Calculations on SrW2Se6 [C2/m] with PET-MAD-S 1.6 (machine-learned potential) (remark: without LO-TO splitting) yield an ω_max(Γ) of 301 cm-1.

Calculations on As at the Ge position in GeSi3 [P-4m2] (in the growth limit that most favours this defect) with r2SCAN with HSE06 band edges yield an E_form at the VBM (q = +1) of -0.13 eV and an E_form at the VBM (q = 0) of 0.76 eV.

With PET-MAD-S 1.6 (machine-learned potential), we obtain for BaZn2AlGe [Imm2] a formation energy per atom of -0.40 eV/atom.

Calculations on RbCuRuF6 [C2/c] with r²SCAN yield an E(VB) − E(VB−1) in the spin channel of the valence-band maximum of 0.24 eV.

Calculations on In7S10 [R32] with r2SCAN+rVV10 shifted to the HSE06 gap yield a calculated onset–gap separation (E_onset − E_gap) of 0.19 eV, an energy at which direct absorption first reaches 10 per micrometre of 3.59 eV, an optical absorption coefficient for vertical transitions at a wavelength of 589 nm of 0.00 per μm and a η_max of an ideal 0.5 μm thick solar cell (direct transitions only) of 6.4 %.

Calculations on HfTiO4 (hafnium titanate) [P-1] with r2SCAN+U yield a G-modulus of 77 GPa and a Young modulus of 202 GPa.

Calculations on Sr3ScBi3 [C2/m] with r2SCAN+rVV10 yield a band gap pressure coefficient of -45.5 meV/GPa, a calculated bandgap volume deformation potential α_V of 1.41 eV, a calculated dE_g^dir/d ln V of 0.80 eV and a bulk modulus (K) of 30.9 GPa.

With r²SCAN, we obtain for Hf2Al3Ge3 [P-4m2] a density of states at the Fermi level with spin-orbit coupling of 0.39 per eV per atom.